Calculated properties

Task: estimate the r2SCAN result for BaNb2O6 (C2/m, #12).
Answer: volume of the conventional unit cell 282.2 Å³ and number of formula units Z 2

Task: estimate the r2SCAN result for Pr2Cd6O8(O2) (C2/m, #12).
Answer: cell volume V (36 atoms) 511.6 Å³ and volume per atom 14.21 Å³

Task: estimate the rVV10 result for TaNi2B2 (I4/mmm, #139).
Answer: unit-cell volume (10 atoms) 99.00 Å³

Task: estimate the HSE06 result for Ti3Mo2Cu (P4/mmm, #123).
Answer: unit cell volume (6 atoms) 92.22 Å³ and volume per atom 15.37 Å³

Q: What does PBEsol give for Cr2B (I4/mcm)?
A: The conventional cell volume (Z = 4) is 109.4 Å³ and the volume per atom is 9.117 Å³.

Q: What does PBEsol give for CaI2 (P-62m, #189)?
A: The unit cell volume is 297.9 Å³ and the number of formula units Z is 3.

Task: estimate the r2SCAN+rVV10 result for Ag4SnSe5 (I4/m, #87).
Answer: unit cell volume 425.8 Å³ and number of formula units Z 2

Q: What does r2SCAN give for SrNiF6 (R-3m, #166)?
A: The cell volume (hexagonal axes) is 289.7 Å³, the number of formula units Z is 3 and the volume per atom is 12.07 Å³.

Q: What does PBEsol give for V2PdN (R3m, #160)?
A: The cell volume (hexagonal axes) is 135.6 Å³, the number of atoms in the cell is 12 and the volume per atom is 11.30 Å³.

Task: estimate the optB86b-vdW result for Sb3As (R-3m, #166).
Answer: conventional cell volume (hexagonal axes, 24 atoms) 698.5 Å³

Task: estimate the vdW-DF3-opt1 result for MgHgTe2 (P-4m2, #115).
Answer: cell volume 137.3 Å³ and number of formula units Z 1

Q: What does PBEsol give for LiGaSnS4 (I-4, #82)?
A: The unit cell volume is 318.9 Å³ and the number of formula units Z is 2.